Simulation summary

Within DFT (r2SCAN), the S$_{i}$ defect in Zr$_5$N$_2$ (C2/c) is found to have a binding energy of one added S atom of 2.45 eV, a volume that one added S atom takes up of 12.0 Å³ and a change of the cell's net moment with one S atom added of 0.00 μB.